Simulation summary

Crystal	Space group	Method	Result
SrEuZrTiO6	No. 216	r2SCAN	electron occupation of the 3d subshell per titanium atom 2.0; occupied Ti 3d band center relative to the Fermi level -6.09 eV; electron occupation of the 2p subshell per oxygen atom 5.0; occupied O 2p band center relative to the Fermi level -5.02 eV
C16H14N2O4	P-1	r²SCAN+rVV10	electron occupation of the 2p subshell per nitrogen atom 3.6; barycentre of the filled part of the N 2p band referenced to the valence band edge E_v -3.93 eV
AgZn4Al	No. 15	r2SCAN	electron occupation of the 4d subshell per silver atom 9.8; occupied Ag 4d band center relative to the Fermi level -5.81 eV; electron occupation of the 3d subshell per zinc atom 10; occupied Zn 3d band center relative to the Fermi level -7.91 eV; electron occupation of the 3p subshell per aluminum atom 3.3; occupied Al 3p band center relative to the Fermi level -3.90 eV
La2MnIr4Ge3	P-4m2	r2SCAN	electron occupation of the 5d subshell per lanthanum atom 2.1; occupied La 5d band center relative to the Fermi level -2.93 eV; electron occupation of the 4f subshell per lanthanum atom 0.2; occupied La 4f band center relative to the Fermi level -2.11 eV; electron occupation of the 3d subshell per manganese atom 5.5; occupied Mn 3d band center relative to the Fermi level -3.00 eV
CaPb2As2O6	No. 12	r2SCAN	electron occupation of the 6s subshell per lead atom 1.8; barycentre of the filled part of the Pb 6s band referenced to the valence band edge E_v -6.59 eV; electron occupation of the 6p subshell per lead atom 1.1; barycentre of the filled part of the Pb 6p band referenced to the valence band edge E_v -3.77 eV; electron occupation of the 4s subshell per arsenic atom 1.2; barycentre of the filled part of the As 4s band referenced to the valence band edge E_v -7.75 eV
NbRu4Ga3	Pmmm	r2SCAN	electron occupation of the 4d subshell per niobium atom 3.9; occupied Nb 4d band center relative to the Fermi level -3.55 eV; electron occupation of the 4d subshell per ruthenium atom 7.4; occupied Ru 4d band center relative to the Fermi level -2.39 eV; electron occupation of the 4s subshell per gallium atom 1.0; occupied Ga 4s band center relative to the Fermi level -7.51 eV
Ru6SiP3	P21/m	r2SCAN	electron occupation of the 4d subshell per ruthenium atom 7.4; occupied Ru 4d band center relative to the Fermi level -2.80 eV; electron occupation of the 3p subshell per silicon atom 2.6; occupied Si 3p band center relative to the Fermi level -4.42 eV; electron occupation of the 3p subshell per phosphorus atom 3.2; occupied P 3p band center relative to the Fermi level -5.49 eV
Ti2MnSi2	No. 127	r2SCAN	electron occupation of the 3d subshell per titanium atom 3.1; occupied Ti 3d band center relative to the Fermi level -1.83 eV; electron occupation of the 3d subshell per manganese atom 5.7; occupied Mn 3d band center relative to the Fermi level -2.41 eV; electron occupation of the 3p subshell per silicon atom 3.1; occupied Si 3p band center relative to the Fermi level -3.58 eV
LaY3Co	No. 221	r2SCAN	electron occupation of the 3d subshell per cobalt atom 8.0; occupied Co 3d band center relative to the Fermi level -1.91 eV
BaMn2FeSi2O9	C2	r²SCAN+U	electron occupation of the 5p subshell per barium atom 5.9; barycentre of the filled part of the Ba 5p band referenced to the valence band edge E_v -11.38 eV; electron occupation of the 3d subshell per manganese atom 5.0; barycentre of the filled part of the Mn 3d band referenced to the valence band edge E_v -3.15 eV; electron occupation of the 3d subshell per iron atom 5.7; barycentre of the filled part of the Fe 3d band referenced to the valence band edge E_v -6.22 eV
Tb16B4Br23	No. 12	r²SCAN+rVV10	electron occupation of the 5d subshell per terbium atom 1.9; occupied Tb 5d band center relative to the Fermi level -3.26 eV; electron occupation of the 2p subshell per boron atom 2.6; occupied B 2p band center relative to the Fermi level -1.43 eV; electron occupation of the 4p subshell per bromine atom 5.3; occupied Br 4p band center relative to the Fermi level -5.14 eV
RbK2Bi	Fm-3m	r²SCAN+rVV10	electron occupation of the 4p subshell per rubidium atom 6.0; barycentre of the filled part of the Rb 4p band referenced to the valence band edge E_v -12.78 eV; electron occupation of the 3p subshell per potassium atom 6.0; barycentre of the filled part of the K 3p band referenced to the valence band edge E_v -14.79 eV; electron occupation of the 6s subshell per bismuth atom 1.8; barycentre of the filled part of the Bi 6s band referenced to the valence band edge E_v -8.96 eV